| formula | symmetry | method | result |
|---|---|---|---|
| O32 Sn16 Ti7 Zr1 | I222, #23 | r²SCANh | volume of the conventional unit cell 1739 Å³; number of formula units Z 2 |
| Ca1 Cu1 N1 | Pnma, #62 | r2SCAN | volume of the conventional unit cell 175.6 Å³; number of formula units Z 4 |
| Mg1 Pb1 Se2 | R$\bar{3}$m, #166 | PET-MAD-S 1.6 (machine-learned potential) | volume of the conventional unit cell (hexagonal axes) 298.6 Å³; number of formula units Z 3 |
| PbBrF | P4/nmm | r2SCAN | volume of the conventional unit cell (6 atoms) 135.2 Å³ |
| Al1 As6 Ga5 | P31m, #157 | PBEsol | volume of the conventional unit cell 272.7 Å³; number of atoms in the cell 12 |
| Nb1 O5 W1 | Amm2, #38 | PET-OMAD-S (machine-learned potential) | volume of the conventional unit cell (14 atoms) 188.7 Å³; volume per atom 13.48 Å³ |
| Br1 I1 Pd1 | Pc, #7 | r²SCAN+rVV10 | volume of the conventional unit cell (6 atoms) 172.9 Å³ |
| MoP | Cmcm | r²SCAN-L | volume of the conventional unit cell 114.1 Å³; number of formula units Z 4 |